We ran rev-vdW-DF2 on rhombohedral WSTe in R3m and found that its volume of the conventional unit cell (hexagonal axes, Z = 3) is 192.6 Å³ and its volume per atom is 21.41 Å³.

We ran DFT (PBEsol) on zinc-blende AlAs and found that its unit cell volume is 183.2 Å³, its number of formula units Z is 4 and its volume per atom is 22.90 Å³.

When orthorhombic Ba4Zn3Al in Pmm2 is calculated with PET-OMAD-S (machine-learned potential), the unit cell volume (8 atoms) is 271.7 Å³ and the volume per atom is 33.96 Å³.

We ran PET-MAD-S 1.6+D3(BJ) (machine-learned potential) on monoclinic ZrTiO4 in C2/m and found that its unit cell volume (24 atoms) is 305.6 Å³.

When hexagonal V4GaGeC2 in P-6m2 is calculated with DFT (PBEsol), the unit cell volume (8 atoms) is 92.40 Å³ and the volume per atom is 11.55 Å³.

We ran Stillinger-Weber (force field) on cubic Zn3CdS4 in P-43m and found that its unit cell volume is 168.6 Å³ and its number of atoms in the cell is 8.

We ran DFT-LDA on cubic Au2CuSn in Fm-3m and found that its cell volume V is 269.9 Å³, its number of formula units Z is 4 and its volume per atom is 16.87 Å³.

When Sn6PAs3 in R-3m is calculated with DFT (r2SCAN), the volume of the unit cell (hexagonal axes) is 902.8 Å³ and the number of formula units Z is 3.

When Sr3ZrSe5 in Cmcm is calculated with DFT (r2SCAN), the volume of the conventional unit cell (36 atoms) is 1065 Å³.

When tetragonal LaAu5 in P4/mmm is calculated with vdW-DF, the unit cell volume (6 atoms) is 132.1 Å³.

We ran DFT (r2SCAN) on orthorhombic CsRbHgCl4 in Ama2 and found that its unit cell volume is 1010 Å³ and its number of formula units Z is 4.

When rhombohedral Cd4ZnS4Se in R3m is calculated with Stillinger-Weber (force field), the unit cell volume (hexagonal axes) is 732.6 Å³, the number of atoms in the cell is 30 and the volume per atom is 24.42 Å³.

When LaZnTl in P63/mmc is calculated with DFT (r2SCAN), the conventional cell volume (Z = 2) is 157.3 Å³.

When trigonal NiSiN2 in P3m1 is calculated with DFT (PBEsol), the unit cell volume (Z = 1) is 38.92 Å³ and the volume per atom is 9.730 Å³.

When pyrochlore PbTiO3 is calculated with DFT (r2SCAN), the unit-cell volume (80 atoms) is 1077 Å³.

We ran PET-OMAD-S+D3(BJ) (machine-learned potential) on orthorhombic Sr2ZnPAs in Cmc2_1 and found that its unit cell volume is 485.7 Å³ and its number of formula units Z is 4.